BGa3Nb5 (space group P63/mcm, hexagonal) by r2SCAN => elastic constant C11 364 GPa, elastic constant C12 100 GPa, elastic constant C13 97.6 GPa, elastic constant C33 345 GPa, elastic constant C44 123 GPa